First-principles data

crystal & space group & system & method & result & experiment \\
\hline
6H-Ba$_3$NiRu$_2$O$_9$ & - & - & r²SCAN & D$_{calc}$ 6.73 g/cm³; formation energy with respect to competing phases -66 meV atom⁻¹; atomization energy per atom 5.34 eV atom⁻¹ & - \\
Au1 Hf4 Ni3 & Amm2, #38 & - & r²SCAN & D$_{calc}$ 13.27 g/cm³; formation energy with respect to competing phases 26 meV atom⁻¹; atomization energy per atom 5.85 eV atom⁻¹; electronic DOS g(E$_F$) 0.52 per eV per atom & - \\
K1 Nb1 O6 Sr1 Tc1 & F$\bar{4}$3m, #216 & - & r²SCAN & D$_{calc}$ 5.46 g/cm³; atomization energy per atom 5.84 eV atom⁻¹ & - \\
NaTa3S6 & R32 & - & r2SCAN+rVV10 & D$_{calc}$ 5.99 g/cm³; formation energy with respect to competing phases -1 meV atom⁻¹; atomization energy per atom 5.79 eV atom⁻¹; electronic DOS g(E$_F$) 0.43 per eV per atom & - \\
Cs2KScCl6 & Fm-3m & - & DFT-LDA & D$_{calc}$ 3.18 g/cm³ & - \\
F6 Hg1 Sr2 & Immm, #71 & - & r²SCAN & D$_{calc}$ 5.82 g/cm³; formation energy with respect to competing phases 7 meV atom⁻¹; atomization energy per atom 4.39 eV atom⁻¹ & - \\
Bi3 Cl1 S2 Se2 & C2/m, #12 & - & r2SCAN+D4 & D$_{calc}$ 6.73 g/cm³; formation energy with respect to competing phases 30 meV atom⁻¹ & - \\
B2 Nd1 Ru3 & P6/mmm, #191 & - & r²SCAN & D$_{calc}$ 9.68 g/cm³; formation energy with respect to competing phases 38 meV atom⁻¹; electronic DOS g(E$_F$) 0.62 per eV per atom & - \\
P2 Ti1 V1 & Pnnm, #58 & - & r²SCAN & D$_{calc}$ 4.41 g/cm³; formation energy with respect to competing phases 45 meV atom⁻¹; atomization energy per atom 5.10 eV atom⁻¹; electronic DOS g(E$_F$) 0.51 per eV per atom & - \\
Li2ReO3 & P4/mmm & - & r²SCAN & D$_{calc}$ 6.38 g/cm³; formation energy with respect to competing phases 264 meV atom⁻¹; atomization energy per atom 4.90 eV atom⁻¹ & - \\
Eu1 Rh2 Si2 & I4/mmm, #139 & - & r²SCAN & D$_{calc}$ 8.05 g/cm³; formation energy with respect to competing phases -108 meV atom⁻¹; atomization energy per atom 5.55 eV atom⁻¹; electronic DOS g(E$_F$) 0.53 per eV per atom & - \\
Ag4 Pd1 Sr1 & Cmmm, #65 & - & r²SCAN & D$_{calc}$ 8.28 g/cm³; electronic DOS g(E$_F$) 0.305 per eV per atom & - \\
antimony(III) fluoride & P4/mbm, #127 & - & r2SCAN+D4 & D$_{calc}$ 3.45 g/cm³ & SbF3 (Ama2): density = 4.42 g/cm³ (single crystal, X-ray density, X-ray diffraction) \\
B6 Ta2 Y1 & P6/mmm, #191 & - & GGA-PBE & D$_{calc}$ 9.54 g/cm³; formation energy with respect to competing phases -22 meV atom⁻¹; atomization energy per atom 7.16 eV atom⁻¹; electronic DOS g(E$_F$) 0.21 per eV per atom & - \\
Sr2Ti3O8 & C2/m & - & r²SCAN & D$_{calc}$ 4.29 g/cm³; formation energy with respect to competing phases 46 meV atom⁻¹; atomization energy per atom 6.48 eV atom⁻¹ & - \\
C1 Cs2 P2 & C2/m, #12 & - & r²SCAN & D$_{calc}$ 2.98 g/cm³; formation energy with respect to competing phases 164 meV atom⁻¹; atomization energy per atom 3.44 eV atom⁻¹ & - \\
delafossite CuRhO$_2$ & - & - & r²SCAN & D$_{calc}$ 7.04 g/cm³; formation energy with respect to competing phases -49 meV atom⁻¹; atomization energy per atom 4.56 eV atom⁻¹ & - \\
Na2 O5 Si1 V1 & P4/nmm, #129 & - & r²SCAN & D$_{calc}$ 3.26 g/cm³; formation energy with respect to competing phases -6 meV atom⁻¹; atomization energy per atom 5.48 eV atom⁻¹ & - \\
lithium scandate & I4$_1$/amd, #141 & - & r²SCAN & D$_{calc}$ 3.42 g/cm³; formation energy with respect to competing phases -79 meV atom⁻¹ & - \\
silver sulphide & I4$_1$/amd, #141 & - & r2SCAN+D4 & D$_{calc}$ 6.82 g/cm³; formation energy with respect to competing phases 24 meV atom⁻¹; electronic DOS g(E$_F$) 0.03 per eV per atom & Ag2S (α, monoclinic, P21/c): density = 7.3 g/cm³ \\
LaNiGe2 & Cmcm & - & r²SCAN & D$_{calc}$ 7.36 g/cm³; formation energy with respect to competing phases -47 meV atom⁻¹; atomization energy per atom 4.90 eV atom⁻¹; electronic DOS g(E$_F$) 0.45 per eV per atom & - \\
Ba1 Sb2 Zn1 & P4/nmm, #129 & - & r²SCAN & D$_{calc}$ 6.10 g/cm³; formation energy with respect to competing phases 9 meV atom⁻¹; atomization energy per atom 2.90 eV atom⁻¹; electronic DOS g(E$_F$) 0.10 per eV per atom & Ba1 Sb2 Zn1 (SrZnBi2 type, I4/mmm): density = 6.12 g/cm³ (single crystal, X-ray density, X-ray diffraction) \\
Ga2 Lu1 Pt1 & Cmcm, #63 & non-spin-polarized & GGA-PBE & D$_{calc}$ 11.65 g/cm³; atomization energy per atom 4.62 eV atom⁻¹; electronic DOS g(E$_F$) 0.34 per eV per atom & - \\
Ir1 Na1 S2 & P$\bar{3}$m1, #164 & - & r²SCAN & D$_{calc}$ 6.46 g/cm³; formation energy with respect to competing phases -68 meV atom⁻¹; atomization energy per atom 4.39 eV atom⁻¹ & - \\
NaZnAsO4 & P63 & - & r2SCAN+rVV10 & D$_{calc}$ 3.97 g/cm³; formation energy with respect to competing phases 15 meV atom⁻¹; atomization energy per atom 4.19 eV atom⁻¹ & - \\
Au1 Cu1 In1 Sn1 & P3m1, #156 & - & GGA-PBEsol & D$_{calc}$ 10.26 g/cm³; mean nearest-neighbour distance 2.661 angstrom; lattice parameter a 4.195 angstrom; lattice parameter c 5.247 angstrom; average Cu-site bond length (8 nearest neighbors) 2.681 angstrom & - \\
bismuth manganite & R$\bar{3}$, #148 & - & r2SCAN+U & D$_{calc}$ 8.36 g/cm³ & BiMnO3 (perovskite): density = 8.43 g/cm³ (from unit-cell volume) \\
Ba3 Mo1 O9 Tc2 & P4/mmm, #123 & - & r2SCAN+U & D$_{calc}$ 7.06 g/cm³; formation energy with respect to competing phases 12 meV atom⁻¹; electronic DOS g(E$_F$) 0.15 per eV per atom & - \\
Au3 Ba1 Ge3 La2 & P$\bar{6}$m2, #187 & non-spin-polarized & GGA-PBE & D$_{calc}$ 8.78 g/cm³; atomization energy per atom 4.23 eV atom⁻¹; electronic DOS g(E$_F$) 0.41 per eV per atom & - \\
Ac2 B2 La4 N7 & C2/m, #12 & - & GGA-PBEsol & D$_{calc}$ 7.87 g/cm³; electronic DOS g(E$_F$) 0.09 per eV per atom & - \\
Co2 Fe2 O11 Sr5 & Aea2, #41 & - & r2SCAN+U & D$_{calc}$ 5.21 g/cm³ & - \\
Cl3 Rb1 Y1 & P6$_3$/mmc, #194 & - & r2SCAN+rVV10 & D$_{calc}$ 3.21 g/cm³; formation energy with respect to competing phases 134 meV atom⁻¹; atomization energy per atom 4.12 eV atom⁻¹; electronic DOS g(E$_F$) 0.37 per eV per atom & - \\